First-principles data

compound & symmetry & functional & result \\
\hline
CsTlPaBr6 & P-31c & r2SCAN+rVV10 & conduction-band effective mass parallel to the ab plane 11 m0; electron effective mass along the c axis 13 m0 \\
cubic antiperovskite Na$_3$OCl & - & r2SCAN meta-GGA & electron effective mass for density of states calculations 0.39 m0; 300 K effective density of conduction-band states N$_C$ 6e+18 per cm³; energy separation between the two lowest conduction bands 3.18 eV; hole mass 6.0 m0; m*$_{DOS}$,h 12 m0; N$_v$ at room temperature 1e+21 per cm³ \\